Within r2SCAN meta-GGA, Tl2MoSe4 (space group Pnma, no. 62) is found to have an average volume per atom of 31.7 Å^3/atom.
Within r2SCAN meta-GGA, CaPdN (space group P42/mmc) is found to have an average volume per atom of 16.6 Å^3/atom.
FeCo4Ga3 (space group P4/mmm, no. 123) was studied in r2SCAN meta-GGA, where its average volume per atom equals 11.6 Å^3/atom.
InAl6Sb3As4 (space group C2/m) (at 2 GPa) was studied in r2SCAN meta-GGA, where its average volume per atom equals 20.6 Å^3/atom.